Simulation summary

GaCuGeP3 (Pmna, no. 53) | r2SCAN+rVV10 | magnetic moment: 0.00 μB per formula unit
Sc2Se (Pnma, no. 62) | r²SCAN (remark: the magnetic order is undecided) | magnetic moment: 0.26 μB per formula unit
AlInAg2Te4 (I-42m, no. 121) | HSE06+D3 | total spin moment: 0.00 μB per formula unit
MnPdRb3O4 (Cmcm, no. 63) | r²SCAN | total spin moment: 0.00 μB per formula unit
Bi24Pd8Ba (Pm-3, no. 200) | r2SCAN+rVV10 | magnetic moment per formula unit: 0.00 μB
LuCuS2 (P3m1) | HSE06+D3 | total magnetic moment: 0.00 μB/formula unit
BaLa2Ge5 (Fdd2) | HSE06 | total magnetic moment per formula unit: 0.00 μB
MnBiCa2O6 (P21/m, no. 11) | r2SCAN+U | total magnetization per formula unit: 0.00 μB
CrS2BiO8 (Aem2) | PBE+U (remark: another spin order may be lower) | net magnetisation: 1.00 μB per formula unit
Ir5MnNb2 (Amm2, no. 38) | r²SCAN | magnetic moment per formula unit: 0.00 μB
Al3Pd2Ni (Cmmm, no. 65) | r²SCAN | net magnetic moment: 0.00 μB/formula unit
Ni5Co4Fe3 (Pmmm, no. 47) | optB86b-vdW (remark: another spin order may be lower) | net moment: 17.59 μB/formula unit
Co3Si (Pmmn) | r²SCAN | magnetic moment per formula unit: 3.95 μB
In14Cd9GeS32 (C2/m, no. 12) | r²SCAN | total magnetic moment per formula unit: 0.00 μB
cubic cadmium peroxide (Pa-3, no. 205) | HSE06 | total magnetic moment: 0.00 μB/formula unit
Co3Fe13 (P4/mmm, no. 123) | HSE06 | net magnetic moment: 42.55 μB per formula unit